First-principles data

- La4YMg (space group P4/mmm, tetragonal): r²SCAN Y magnetic moment 0.62 μB, Mg magnetic moment 0.12 μB
- Cs4BeSb2 (space group R-3m, rhombohedral): r2SCAN+rVV10 E_above_hull 4 meV atom⁻¹, cohesive energy Ec 2.32 eV per atom, theoretical density 3.79 g/cm3, ΔEf with SOC -0.526 eV per atom
- Ca2PbCuF8 (space group P-1, triclinic): r2SCAN+U principal EFG component Vzz at the Ca site -1.53 ×10²¹ V/m², EFG asymmetry parameter η at the Ca site 0.65, magnitude of CQ(Ca) 1.50 MHz, highest Ca NQR frequency 0.308 MHz, principal EFG component Vzz at the Pb site 10.6 ×10²¹ V/m², EFG asymmetry parameter η at the Pb site 0.93
- EuAuGe (space group Imm2): r²SCAN interband imaginary permittivity ε″ at 0.5 eV 41, interband imaginary permittivity ε″ at 0.75 eV 26, interband imaginary permittivity ε″ at 1 eV 22, interband imaginary permittivity ε″ at 1.25 eV 19, interband imaginary permittivity ε″ at 1.5 eV 15, interband imaginary permittivity ε″ at 2 eV 17
- C16H36Ag2N4O5 (space group C2, monoclinic): r2SCAN+rVV10 elastic stiffness constant C46 0.6 GPa
- MgO2 (space group Pa-3, cubic), -1.5% biaxial strain in the (001) plane: SevenNet-0 (machine-learned potential) lowest q = 0 optical phonon frequency ν_opt (minus sign if imaginary) 163.1 cm-1
- VIrGe (space group P-42m, tetragonal), on the lattice of TaIrGe: r²SCAN compression modulus 117 GPa
- Y5RhSe4 (space group I4/mmm, tetragonal): r²SCAN plasma frequency 3.36 eV, √⟨v_F²⟩ 5.10 ×10⁵ m/s, figure of merit ρ0λ 24.2 ×10⁻¹⁶ Ω m², smallest intraband plasma frequency 1.53 eV, maximum plasma frequency 3.97 eV, ρλ product along the best axis 18.1 ×10⁻¹⁶ Ω m²
- Na2LiTlCl4 (space group Cmcm, orthorhombic): r2SCAN+rVV10 principal EFG component Vzz at the Na site 0.26 ×10²¹ V/m², EFG asymmetry parameter η at the Na site 0.05, magnitude of CQ(Na) 0.661 MHz, highest Na NQR frequency 0.330 MHz, principal EFG component Vzz at the Li site 0.017 ×10²¹ V/m², EFG asymmetry parameter η at the Li site 0.10
- La2Pd4CuAl3 (space group P-4m2, tetragonal): r²SCAN ρλ along the worst axis 31.7 ×10⁻¹⁶ Ω m²
- MnGa2MoO6 (space group C2/c, monoclinic): r2SCAN+U elastic stiffness constant C46 9.4 GPa
- AuCd-type MoPt, -1.6% biaxial strain in the (010) plane: r²SCAN (remark: without LO-TO splitting) maximum zone-center phonon frequency (no LO-TO splitting) 237 cm-1
- C14H10N2 (space group P2_1/c, monoclinic): r2SCAN+rVV10 b-axis electron effective mass 1.7 m₀, me* along c 5.5 m₀
- Ga2TeSeS (space group Cc): r2SCAN+rVV10 elastic stiffness constant C11 58.8 GPa, elastic stiffness constant C12 15.8 GPa, elastic stiffness constant C13 17.6 GPa, elastic stiffness constant C22 35.9 GPa, elastic stiffness constant C23 30.3 GPa, elastic stiffness constant C33 89.4 GPa
- MgIr3 (space group Imm2, orthorhombic): PBEsol (remark: without LO-TO splitting) maximum zone-center phonon frequency (no LO-TO splitting) 346 cm-1
- Na4Sc3CrSe8 (space group R-3m): r²SCAN E_above_hull 17 meV atom⁻¹, cohesive energy Ec 4.15 eV per atom, theoretical density 4.21 g/cm3
- BeGeAs2 (space group Pca2_1, orthorhombic), H_i: r2SCAN, against HSE06's band edges EC − ED 0.64 eV, acceptor level position above Ev 0.62 eV, min(ET − EV, EC − ET) for the deepest defect level 0.62 eV, formation energy of interstitial H⁺ with the Fermi level at the valence band maximum 1.56 eV
- VAs2 (space group C2/m): r2SCAN + SOC (remark: The undoped crystal's own electrons and holes change the coefficient by 10 μV/K or more up to 10²¹ per cm³ at 300 K, up to 10²¹ at 600 K and up to 10²¹ at 900 K, and the second set's often at heavier doping and lower temperature too. Those values, of which some even have their sign reversed, hang on the overlap, and on giving electrons and holes the same relaxation time. r2SCAN can close a real gap. HSE06 gives these bands no gap) smallest eigenvalue of the σ/τ tensor at zero doping and 300 K 17 ×10¹⁸ per Ω m s, smallest eigenvalue of the σ/τ tensor at zero doping and 600 K 23 ×10¹⁸ per Ω m s, smallest eigenvalue of the σ/τ tensor at zero doping and 900 K 30 ×10¹⁸ per Ω m s
- Ag2MgSnTe4 (space group I-42m), at 300 K: r2SCAN+rVV10 lattice thermal conductivity along the a axis 1.1 W/(m K), κL along b 1.1 W/(m K), phonon thermal conductivity parallel to c 0.84 W/(m K)
- KBiSeTe(11-20) surface (space group R3m, rhombohedral), 10.9 Å film: r2SCAN+D4 E_vac − E_CBM 3.18 eV
- Ni5RhPt4 (space group P4/mmm): r²SCAN interband imaginary permittivity ε″ at 3 eV 12, interband imaginary permittivity ε″ at 5 eV 5.1
- Zr2V2SnSi (space group P4mm, tetragonal): r²SCAN magnetic moment 0.00 μB/atom
- GaB4P5 (space group Imm2, orthorhombic), neutral V_B (site 2 of 2), 30-atom cell: LDA computed gap between the highest occupied and lowest unoccupied levels 0.000 eV
- Ac6NpO12 (space group R-3, rhombohedral): HSE06 computed VBM–CBM gap 3.67 eV